When cubic CdLi<sub>6</sub>I<sub>8</sub> [Fm-3m] is calculated with r2SCAN+rVV10, the unit-cell volume (60 atoms) is 1712 Å³.
When orthorhombic In<sub>2</sub>TeSe [Ima2] is calculated with PET-OMAD-S (machine-learned potential), the cell volume V is 457.9 Å³ and the number of formula units Z is 4.
When trigonal Mo<sub>4</sub>S<sub>3</sub>Se<sub>5</sub> [P3m1] is calculated with GFN1-xTB (tight binding) (remark: doubtful: it relaxed to a cell whose proportions differ from the given one's by over 8%), the volume of the unit cell (12 atoms) is 231.9 Å³.
We ran r2SCAN+rVV10 on orthorhombic SrRb<sub>2</sub>I<sub>3</sub>Br [Immm] and found that its unit cell volume (Z = 2) is 681.2 Å³.
We ran HSE06 hybrid DFT on LaCo2Ga2B [P4/mmm] and found that its unit-cell volume is 91.76 Å³ and its number of formula units Z is 1.
When hexagonal GaMgTm [P-62m] is calculated with r2SCAN meta-GGA, the cell volume (9 atoms) is 194.3 Å³.
When tetragonal Rh<sub>4</sub>Ni<sub>4</sub>Mo [I4/mmm] is calculated with DFT (PBE), the cell volume (18 atoms) is 230.8 Å³ and the volume per atom is 12.82 Å³.
When NaBiHfTiO6 [F-43m] is calculated with r2SCAN meta-GGA, the cell volume V (Z = 4) is 499.2 Å³.
We ran MACE-MPA-0+D3(BJ) (machine-learned potential) on Lu2YBiO6 [R3] and found that its unit cell volume (hexagonal axes) is 432.7 Å³ and its number of formula units Z is 3.
We ran PW91 on Ni2CuAl3 [P4mm] and found that its conventional cell volume is 76.68 Å³ and its number of formula units Z is 1.
When tetragonal MnNb<sub>2</sub>Zr [P4/mmm] is calculated with r2SCAN meta-GGA, the unit cell volume is 69.39 Å³, the number of atoms in the cell is 4 and the volume per atom is 17.35 Å³.
We ran r2SCAN+rVV10 on tetragonal GaS<sub>2</sub> [P-4m2] and found that its unit-cell volume is 296.2 Å³ and its number of formula units Z is 4.
When Au2Ni3In2 [Cm] is calculated with MACE-MPA-0 (machine-learned potential), the conventional cell volume is 238.8 Å³, the number of atoms in the cell is 14 and the volume per atom is 17.06 Å³.
When cubic Ti<sub>4</sub>Mn<sub>3</sub>LaO<sub>12</sub> [Im-3] is calculated with r2SCAN+U, the unit cell volume is 437.2 Å³, the number of formula units Z is 2 and the volume per atom is 10.93 Å³.
When hexagonal Cu<sub>3</sub>Ir [P6<sub>3</sub>/mmc] is calculated with LAK, the cell volume (8 atoms) is 103.1 Å³ and the volume per atom is 12.89 Å³.
When Na4AgAu3Te2Se2 [Fmm2] is calculated with DFT (PBEsol), the cell volume V (48 atoms) is 1095 Å³.
When tetragonal GaPt<sub>2</sub>Ti<sub>3</sub> [P4/mmm] is calculated with r2SCAN meta-GGA, the unit cell volume is 93.00 Å³, the number of atoms in the cell is 6 and the volume per atom is 15.50 Å³.
When cubic Ti<sub>3</sub>HfCN<sub>3</sub> [Pm-3m] is calculated with DFT-LDA, the cell volume is 78.76 Å³, the number of formula units Z is 1 and the volume per atom is 9.846 Å³.
We ran GAM on orthorhombic Sr<sub>4</sub>SbAs [Cmcm] and found that its volume of the conventional unit cell is 903.4 Å³ and its number of formula units Z is 4.
We ran PET-MAD-S 1.6 (machine-learned potential) on ε-SnAg<sub>3</sub> and found that its volume of the unit cell (Z = 2) is 150.9 Å³.
We ran DFT-LDA on TiIrSi [Pnma] and found that its conventional cell volume is 168.1 Å³, its number of formula units Z is 4 and its volume per atom is 14.01 Å³.
We ran PET-OMat-S (machine-learned potential) on rhombohedral Ni<sub>2</sub>SrGe [R-3m] and found that its unit cell volume (hexagonal axes, 12 atoms) is 232.7 Å³.
When hexagonal diamond elemental silicon is calculated with CHGNet 0.3.0 (machine-learned potential), the conventional cell volume (4 atoms) is 81.29 Å³.
When SrO [P63/mmc] is calculated with HSE06 hybrid DFT, the unit-cell volume is 80.88 Å³, the number of formula units Z is 2 and the volume per atom is 20.22 Å³.
When Sc3BC3 [P4/mmm] is calculated with PET-OMAD-S (machine-learned potential), the volume of the unit cell (7 atoms) is 83.69 Å³.
We ran DFT (PBEsol) on cubic caesium [Fm-3m] and found that its unit cell volume (4 atoms) is 436.2 Å³.
When SrNiGe3 [I4mm] is calculated with DFT-LDA, the cell volume V is 182.1 Å³ and the number of formula units Z is 2.
When trigonal Al<sub>3</sub>BiTe<sub>6</sub> [P-31c] is calculated with r2SCAN+rVV10, the unit-cell volume is 866.0 Å³ and the number of atoms in the cell is 20.
When BaTa2F6 [P-31m] is calculated with HISS+SOC, the unit cell volume (9 atoms) is 134.8 Å³.
When YIn2GaAl3N7 [Cm] is calculated with HSE06 hybrid DFT, the volume of the unit cell (Z = 2) is 358.3 Å³ and the volume per atom is 12.80 Å³.
When SnGe3Si6 [I-4m2] is calculated with optB88-vdW, the conventional cell volume is 458.1 Å³ and the number of formula units Z is 2.
We ran rev-vdW-DF2 on CaC2-type barium dioxide and found that its volume of the unit cell (6 atoms) is 98.88 Å³ and its volume per atom is 16.48 Å³.